Calculated properties

Crystal & Symmetry & Case & Theory & Remark & Result \\
\hline
tetragonal AlZn4Pd5 & P4/mmm, tetragonal & (110) face, t_film = 8.8 Å & DFT-HSE06 & doubtful & electronic density of states near the Fermi level (within about 0.2 eV) 0.240 states/eV per atom \\
Al3PdSr & - & (100) surface slab, ~13 Å thick, outermost Al replaced by Sn & DFT-HSE06 & - & electronic density of states near the Fermi level (within about 0.2 eV) 0.399 states/eV per atom \\
W2TaMo3 & P2/m & on the lattice of Ti2TaMo3 & MS-PBEl & - & electronic density of states near the Fermi level (within about 0.2 eV) 0.418 states/eV per atom \\
cubic TiSc3O & Pm-3m, cubic & at the lattice parameters of Sc3SnO & DFT-HSE06 & - & electronic density of states near the Fermi level (within about 0.2 eV) 0.625 states/eV per atom; spin polarisation near the Fermi level -38.19 % \\